First-principles data

Task: estimate the r2SCANh result for MgZn₂Be₃Se₆ in #21.
Answer: net magnetic moment 0.00 μB/formula unit

Q: What does r2SCAN+rVV10 give for AgSbS in #62?
A: The net magnetic moment is 0.00 μB/formula unit.

Q: What does r2SCAN+rVV10 give for hexagonal W₂N₃?
A: The net magnetic moment is 0.00 μB/formula unit.

Q: What does DFT-r2SCAN give for Lu₃TlN in #221?
A: The net magnetic moment is 0.00 μB/formula unit.

Task: estimate the r2SCAN+rVV10 result for Sc₂TaS₅ in #12.
Answer: net magnetic moment 0.00 μB/formula unit

Task: estimate the r2SCAN+rVV10 result for YPSe₃ in #62.
Answer: net magnetic moment 0.00 μB/formula unit

Q: What does DFT-r2SCAN give for CdZn₃S₄ in #215?
A: The net magnetic moment is 0.00 μB/formula unit.

Task: estimate the r2SCANh result for MgTiMoO₆ in #146.
Answer: net magnetic moment 0.00 μB/formula unit

Q: What does r2SCAN+rVV10 give for beta-TeO₂?
A: The net magnetic moment is 0.00 μB/formula unit.

Task: estimate the DFT-r2SCAN result for WMo₄Si₃ in #140.
Answer: net magnetic moment 0.00 μB/formula unit

Q: What does DFT-PBE give for Mn₃Au₃O₈ in #155 (remark: another spin order may be lower)?
A: The net magnetic moment is 10.96 μB/formula unit.

Task: estimate the r2SCAN+rVV10 result for Y3Pd2 in P4/mbm.
Answer: net magnetic moment 0.00 μB/formula unit

Task: estimate the r2SCAN+rVV10 result for HgCd₄Se₄S in #44.
Answer: net magnetic moment 0.00 μB/formula unit

Task: estimate the DFT-PBEsol result for Cr₂Pd₂AgAu₃ in #69 (remark: another spin order may be lower).
Answer: net magnetic moment 8.23 μB/formula unit

Task: estimate the r2SCAN+U result for Ba₃Fe₄MoO₁₂ in #146.
Answer: net magnetic moment 0.00 μB/formula unit

Task: estimate the DFT-r2SCAN result for La2Fe5Ni12 in P63/mmc.
Answer: net magnetic moment 19.9 μB/formula unit